Computed values

r²SCAN with spin–orbit coupling run on fluorite zirconium oxide, hole carriers finished: Seebeck coefficient at 900 K (doping 1e+18 per cm³) = 779 μV/K, Seebeck coefficient at 900 K (doping 1e+19 per cm³) = 581 μV/K, Seebeck coefficient at 900 K (doping 1e+20 per cm³) = 384 μV/K, Seebeck coefficient at 900 K (doping 1e+21 per cm³) = 198 μV/K
HSE06 with spin–orbit coupling run on Ba₃Se₂S (Immm, no. 71), hole carriers finished: Seebeck coefficient at 900 K (doping 1e+18 per cm³) = 742 μV/K, Seebeck coefficient at 900 K (doping 1e+19 per cm³) = 544 μV/K, Seebeck coefficient at 900 K (doping 1e+20 per cm³) = 348 μV/K, Seebeck coefficient at 900 K (doping 1e+21 per cm³) = 169 μV/K
r²SCAN with spin–orbit coupling run on Cu₃PSe₃S (Cm, no. 8), electrons in the conduction band (remark: The undoped crystal's own electrons and holes change the coefficient by 10 μV/K or more up to 10¹⁸ per cm³ at 600 K and up to 10¹⁹ at 900 K, and the second set's often at heavier doping and lower temperature too. Those values hang on the gap, and on giving electrons and holes the same relaxation time. r2SCAN usually makes a gap too narrow. HSE06 gives these bands a gap of 1.10 eV) finished: Seebeck coefficient at 900 K (doping 1e+18 per cm³) = -41 μV/K, Seebeck coefficient at 900 K (doping 1e+19 per cm³) = -177 μV/K, Seebeck coefficient at 900 K (doping 1e+20 per cm³) = -229 μV/K, Seebeck coefficient at 900 K (doping 1e+21 per cm³) = -110 μV/K
HSE06 with spin–orbit coupling run on Ca₄Bi₆O₁₃ (Amm2, no. 38), electrons in the conduction band finished: Seebeck coefficient at 900 K (doping 1e+18 per cm³) = -633 μV/K, Seebeck coefficient at 900 K (doping 1e+19 per cm³) = -435 μV/K, Seebeck coefficient at 900 K (doping 1e+20 per cm³) = -237 μV/K, Seebeck coefficient at 900 K (doping 1e+21 per cm³) = -53 μV/K
HSE06 with spin–orbit coupling run on Au2SnF8 (P-1), electrons finished: Seebeck coefficient at 900 K (doping 1e+18 per cm³) = -812 μV/K, Seebeck coefficient at 900 K (doping 1e+19 per cm³) = -614 μV/K, Seebeck coefficient at 900 K (doping 1e+20 per cm³) = -415 μV/K, Seebeck coefficient at 900 K (doping 1e+21 per cm³) = -211 μV/K
HSE06 with spin–orbit coupling run on antimony(III,V) oxide (SbO₂) (Pnna, no. 52), electrons in the conduction band finished: Seebeck coefficient at 900 K (doping 1e+18 per cm³) = -652 μV/K, Seebeck coefficient at 900 K (doping 1e+19 per cm³) = -454 μV/K, Seebeck coefficient at 900 K (doping 1e+20 per cm³) = -259 μV/K, Seebeck coefficient at 900 K (doping 1e+21 per cm³) = -89 μV/K
HSE06 with spin–orbit coupling run on GaGeSe (R3̄m, no. 166), hole carriers finished: Seebeck coefficient at 900 K (doping 1e+18 per cm³) = 589 μV/K, Seebeck coefficient at 900 K (doping 1e+19 per cm³) = 401 μV/K, Seebeck coefficient at 900 K (doping 1e+20 per cm³) = 214 μV/K, Seebeck coefficient at 900 K (doping 1e+21 per cm³) = 78 μV/K
r²SCAN with spin–orbit coupling run on AgSc(SO₄)₂ (C2/m, no. 12), electrons in the conduction band finished: Seebeck coefficient at 900 K (doping 1e+18 per cm³) = -792 μV/K, Seebeck coefficient at 900 K (doping 1e+19 per cm³) = -594 μV/K, Seebeck coefficient at 900 K (doping 1e+20 per cm³) = -395 μV/K, Seebeck coefficient at 900 K (doping 1e+21 per cm³) = -199 μV/K
HSE06 with spin–orbit coupling run on rubidium permanganate (RbMnO₄) (Pnma, no. 62), electrons in the conduction band (remark: The electrons are so heavy that they may hop rather than move in bands, which the calculation assumes) finished: Seebeck coefficient at 900 K (doping 1e+18 per cm³) = -850 μV/K, Seebeck coefficient at 900 K (doping 1e+19 per cm³) = -651 μV/K, Seebeck coefficient at 900 K (doping 1e+20 per cm³) = -453 μV/K, Seebeck coefficient at 900 K (doping 1e+21 per cm³) = -254 μV/K
HSE06 with spin–orbit coupling run on lanthanum(III) hypophosphite (La(H₂PO₂)₃) (P1̄, no. 2), hole carriers finished: Seebeck coefficient at 900 K (doping 1e+18 per cm³) = 728 μV/K, Seebeck coefficient at 900 K (doping 1e+19 per cm³) = 530 μV/K, Seebeck coefficient at 900 K (doping 1e+20 per cm³) = 331 μV/K, Seebeck coefficient at 900 K (doping 1e+21 per cm³) = 132 μV/K
r²SCAN with spin–orbit coupling run on BaCaSi (Pnma), holes (remark: The undoped crystal's own electrons and holes change the coefficient by 10 μV/K or more up to 10¹⁹ per cm³ at 600 K and up to 10²⁰ at 900 K, and the second set's often at heavier doping and lower temperature too. Those values, of which some even have their sign reversed, hang on the gap, and on giving electrons and holes the same relaxation time. r2SCAN usually makes a gap too narrow. HSE06 gives these bands a gap of 0.68 eV) finished: Seebeck coefficient at 900 K (doping 1e+18 per cm³) = -162 μV/K, Seebeck coefficient at 900 K (doping 1e+20 per cm³) = 311 μV/K, Seebeck coefficient at 900 K (doping 1e+21 per cm³) = 161 μV/K
HSE06 with spin–orbit coupling run on AsSe₂ (C2, no. 5), electrons in the conduction band finished: Seebeck coefficient at 900 K (doping 1e+18 per cm³) = -704 μV/K, Seebeck coefficient at 900 K (doping 1e+19 per cm³) = -506 μV/K, Seebeck coefficient at 900 K (doping 1e+20 per cm³) = -310 μV/K, Seebeck coefficient at 900 K (doping 1e+21 per cm³) = -129 μV/K
r²SCAN with spin–orbit coupling run on CdZnSe₂ (P4̄m2, no. 115), hole carriers finished: Seebeck coefficient at 900 K (doping 1e+18 per cm³) = 674 μV/K, Seebeck coefficient at 900 K (doping 1e+19 per cm³) = 477 μV/K, Seebeck coefficient at 900 K (doping 1e+20 per cm³) = 288 μV/K, Seebeck coefficient at 900 K (doping 1e+21 per cm³) = 136 μV/K
HSE06 with spin–orbit coupling run on potassium nitrate (KNO₃) (R3m, no. 160), hole carriers finished: Seebeck coefficient at 900 K (doping 1e+18 per cm³) = 816 μV/K, Seebeck coefficient at 900 K (doping 1e+19 per cm³) = 618 μV/K, Seebeck coefficient at 900 K (doping 1e+20 per cm³) = 420 μV/K, Seebeck coefficient at 900 K (doping 1e+21 per cm³) = 223 μV/K
HSE06 with spin–orbit coupling run on Ca₄SbAsO (I4mm, no. 107), hole carriers finished: Seebeck coefficient at 900 K (doping 1e+18 per cm³) = 606 μV/K, Seebeck coefficient at 900 K (doping 1e+19 per cm³) = 409 μV/K, Seebeck coefficient at 900 K (doping 1e+20 per cm³) = 228 μV/K, Seebeck coefficient at 900 K (doping 1e+21 per cm³) = 96 μV/K
HSE06 with spin–orbit coupling run on Ga₅O₇(OH) (P6₃mc, no. 186), hole carriers finished: Seebeck coefficient at 900 K (doping 1e+18 per cm³) = 861 μV/K, Seebeck coefficient at 900 K (doping 1e+19 per cm³) = 663 μV/K, Seebeck coefficient at 900 K (doping 1e+20 per cm³) = 465 μV/K, Seebeck coefficient at 900 K (doping 1e+21 per cm³) = 269 μV/K
r²SCAN with spin–orbit coupling run on fergusonite samarium niobate, hole carriers finished: Seebeck coefficient at 900 K (doping 1e+18 per cm³) = 814 μV/K, Seebeck coefficient at 900 K (doping 1e+19 per cm³) = 616 μV/K, Seebeck coefficient at 900 K (doping 1e+20 per cm³) = 418 μV/K, Seebeck coefficient at 900 K (doping 1e+21 per cm³) = 228 μV/K
HSE06 with spin–orbit coupling run on Sr₄V₂O₉ (P3̄c1, no. 165), electrons in the conduction band (remark: The electrons are so heavy that they may hop rather than move in bands, which the calculation assumes) finished: Seebeck coefficient at 900 K (doping 1e+18 per cm³) = -857 μV/K, Seebeck coefficient at 900 K (doping 1e+19 per cm³) = -658 μV/K, Seebeck coefficient at 900 K (doping 1e+20 per cm³) = -460 μV/K, Seebeck coefficient at 900 K (doping 1e+21 per cm³) = -262 μV/K
r²SCAN with spin–orbit coupling run on CaPO₃F·2H₂O (P1̄, no. 2), hole carriers (remark: The holes are so heavy that they may hop rather than move in bands, which the calculation assumes) finished: Seebeck coefficient at 900 K (doping 1e+18 per cm³) = 814 μV/K, Seebeck coefficient at 900 K (doping 1e+19 per cm³) = 616 μV/K, Seebeck coefficient at 900 K (doping 1e+20 per cm³) = 417 μV/K, Seebeck coefficient at 900 K (doping 1e+21 per cm³) = 217 μV/K
HSE06 with spin–orbit coupling run on Ga(NH₃)F₃ (Aem2, no. 39), hole carriers (remark: The holes are so heavy that they may hop rather than move in bands, which the calculation assumes) finished: Seebeck coefficient at 900 K (doping 1e+18 per cm³) = 891 μV/K, Seebeck coefficient at 900 K (doping 1e+19 per cm³) = 693 μV/K, Seebeck coefficient at 900 K (doping 1e+20 per cm³) = 494 μV/K, Seebeck coefficient at 900 K (doping 1e+21 per cm³) = 295 μV/K
r²SCAN with spin–orbit coupling run on SrCaZnSbAs (Cmc2₁, no. 36), electrons in the conduction band (remark: The undoped crystal's own electrons and holes change the coefficient by 10 μV/K or more up to 10¹⁸ per cm³ at 900 K, and the second set's often at heavier doping and lower temperature too. Those values hang on the gap, and on giving electrons and holes the same relaxation time. r2SCAN usually makes a gap too narrow. HSE06 gives these bands a gap of 0.83 eV) finished: Seebeck coefficient at 900 K (doping 1e+18 per cm³) = -304 μV/K, Seebeck coefficient at 900 K (doping 1e+19 per cm³) = -346 μV/K, Seebeck coefficient at 900 K (doping 1e+20 per cm³) = -171 μV/K, Seebeck coefficient at 900 K (doping 1e+21 per cm³) = -77 μV/K
HSE06 with spin–orbit coupling run on BaBiBS₄ (C2/m, no. 12), electrons in the conduction band finished: Seebeck coefficient at 900 K (doping 1e+18 per cm³) = -734 μV/K, Seebeck coefficient at 900 K (doping 1e+19 per cm³) = -536 μV/K, Seebeck coefficient at 900 K (doping 1e+20 per cm³) = -337 μV/K, Seebeck coefficient at 900 K (doping 1e+21 per cm³) = -139 μV/K
HSE06 with spin–orbit coupling run on Ba₂PCl (R3̄m, no. 166), hole carriers finished: Seebeck coefficient at 900 K (doping 1e+18 per cm³) = 862 μV/K, Seebeck coefficient at 900 K (doping 1e+19 per cm³) = 665 μV/K, Seebeck coefficient at 900 K (doping 1e+20 per cm³) = 467 μV/K, Seebeck coefficient at 900 K (doping 1e+21 per cm³) = 271 μV/K
HSE06 with spin–orbit coupling run on MgHg2Te3 (Cc), electrons finished: Seebeck coefficient at 900 K (doping 1e+18 per cm³) = -321 μV/K, Seebeck coefficient at 900 K (doping 1e+19 per cm³) = -153 μV/K